Simulation summary

Ga2Fe2S5 [#164] by r2SCAN+rVV10 → single-layer thickness (outermost atoms, center to center) 11.77 Å, relaxation strain of the exfoliated layer 0.0 %, bulk interlayer spacing 14.94 Å, nearest atom-pair distance across the interlayer gap 3.80 Å
RbK2GdP2O8 [#164] by r2SCAN → electron DOS effective mass 24 m_0, N_C (300 K) 3e+21 cm⁻³, spacing of the two lowest conduction bands in the spin channel of the CBM 0.08 eV, energy separation to the opposite-spin conduction band minimum 0.93 eV, effective mass of holes 5.6 m_0, valence band DOS mass 5.0 m_0
ScGeNbO6 [P42nm], neutral Ge vacancy, 36-atom cell by vdW-DF → cell spin magnetic moment 2.001 Bohr magnetons, maximum spin magnetic moment on a single atom 0.699 Bohr magnetons
ErAs on diamond(111) by r2SCAN → interface energy per unit area 3.29 J/m^2
Pd15MnMg4 [#123], (1 0 0) slab by r2SCAN → surface energy 1.59 J/m^2
LaPb2RbCl8 [#47] by r2SCAN+rVV10 → minimum lead–chlorine bond distance d_min 2.84 Å, minimum lanthanum–chlorine bond distance d_min 2.89 Å, minimum rubidium–chlorine bond distance d_min 3.15 Å
C10H10K2O8S2 [#14] by r2SCAN+rVV10 → absolute value of eQV_zz/h at the sulfur nucleus 2.18 MHz, frequency of the uppermost S NQR line 1.10 MHz
ordered KBr0.75Cl0.25 [#65] by r2SCAN+rVV10 shifted to the HSE06 gap → direct-transition absorption onset at α = 1 × 10⁴ cm⁻¹ 5.80 eV, computed optical absorption onset relative to E_g 0.04 eV, direct-transition absorption onset at α = 10 × 10⁴ cm⁻¹ 6.62 eV, direct-transition absorption coefficient α(589 nm) 0.00 per μm, ideal PCE at 0.5 μm absorber thickness (direct transitions only) 0.0 %
Os2TaZr3Hf3 [#107] by r2SCAN → compression modulus 139 GPa
V2TiBaO8 [#12], (1 1 0) slab, 14.1 Å film by LDA → surface EA 4.35 eV
BaZnMgTe3 [Cmcm] by PET-MAD-S 1.6 (machine-learned potential) (remark: without LO-TO splitting) → ω_max(Γ) 288 cm⁻¹
Ag2BaSiTe2Se2 [#5] by r2SCAN+rVV10 → band center ε_5s − E_VBM of occupied Te states -11.82 eV, tellurium 5p occupation number per atom 4.7, band center ε_5p − E_VBM of occupied Te states -3.30 eV, selenium 4p occupation number per atom 4.8, band center ε_4p − E_VBM of occupied Se states -3.78 eV
TbSmS3 [#62] by r2SCAN (remark: 4f levels left out) → hull distance 0.0 meV atom⁻¹, mass per unit volume 6.02 g/cm³
2H-MoS2 [P63/mmc], Ta on Mo's site next to interstitial H by HSE06 → complex binding energy (neutral defects, positive if bound) 1.47 eV
MgSe [#160], +1.6% uniaxial strain along [1-100], other dimensions held by PET-MAD-S 1.6+D3(BJ) (machine-learned potential) → E(ε) − E(0) 1.480 meV atom⁻¹, longitudinal stress in uniaxial tension (+) or compression (−) 1.152 GPa
Mo3Nb2Si [#65] by PBEsol → longitudinal sound velocity v_l (polycrystalline) 6.113 km s⁻¹, transverse sound velocity v_t of the polycrystalline aggregate 2.956 km s⁻¹, Debye characteristic temperature from elastic data 396.8 K
Au2NiZnO6 [#15] by HSE06 → largest magnitude of the magnetisation integrated over one Ni-centred atomic sphere 1.34 Bohr magnetons, largest magnitude of the magnetisation integrated over one O-centred atomic sphere 0.42 Bohr magnetons
ordered NbIrSn0.5Ge0.5 [#6] by r2SCAN → energy offset between the first and second valence bands 0.00 eV
antifluorite K2Te, (3 3 1) slab, terminated by K over Te, from the bulk band edges by HSE06 → surface EA 1.51 eV
InCoMn2 [#216], +3.6% biaxial strain in the (001) plane by PET-OMat-S (machine-learned potential) → E(ε) − E(0) 9.284 meV atom⁻¹, average in-plane normal stress (+ tensile, − compressive) 4.400 GPa
Co5Mn3 [#65] by r2SCAN → width of the energy range where the principal components of Re ε differ in sign 0.00 eV, mean ε2 over 800–2500 nm (interband only, no Drude term) 38
YB6(110) [Pm-3m]/CaS(100) [Fm-3m] stack by r2SCAN+rVV10 (remark: this method failed a lab check: work of separation) → work of separation 1.10 J/m^2
Sr6N3Br2F [#164] by r2SCAN + SOC → r2SCAN+SOC band gap 2.09 eV
Y3Pt4Ga4 [Immm] by r2SCAN → density of states at the Fermi energy including spin-orbit interaction 0.52 per eV per atom
FeInF6 [R-3] by r2SCAN + SOC → magnetic anisotropy constant K 0.029 MJ/m³, magnetocrystalline anisotropy (MCA) 0.019 meV per magnetic atom
HgAgRbCl5 [#15] by r2SCAN+rVV10 → V_zz(Rb) -3.61 ×10²¹ V/m², η of the EFG at Rb 0.96, absolute value of eQV_zz/h at the rubidium nucleus 11.6 MHz, frequency of the uppermost Rb NQR line 6.65 MHz, V_zz(Ag) 7.89 ×10²¹ V/m²
CsSbF6 [#148] by r2SCAN → electron polaron coupling constant α 6.47, Fröhlich polaron coupling constant for holes 31.0, mean LO phonon frequency ω_LO 25 meV
α-Al2O3 [R-3c], Si on Al's site next to a vacancy of Al by HSE06 (remark: Si_Al–v_Al(+2) can rearrange into a lower defect; the host may rearrange around Si_Al–v_Al(+2); Si_Al–v_Al can rearrange into a lower defect) → trap level E_t − E_v (2+/+) 0.47 eV, trap depth E_c − E_t (2+/+) 7.64 eV
gamma-CuTi [#129], at 300 K by r2SCAN (remark: metallic, and in good metals electrons carry most of the heat; the lattice part leaves out scattering by electrons, so may be too high) → electronic contribution to the thermal conductivity at 300 K (Wiedemann–Franz law) 39 W/(m K), a-axis lattice thermal conductivity 11 W/(m K), lattice contribution to the b-axis thermal conductivity 11 W/(m K), lattice part of the thermal conductivity along c 11 W/(m K)
UPb2Tl3Te6 [#12] by r2SCAN+rVV10 → V_zz(Pb) -3.34 ×10²¹ V/m², η of the EFG at Pb 0.70
ordered Sc2In0.5Ga0.5C [#166] by HSE06 → average volume per atom 17.9 Å³/atom
TiHfYKO6 [#216], at 4 GPa by mBJ → harmonic average of the effective mass of holes over crystal directions 1.361 m_0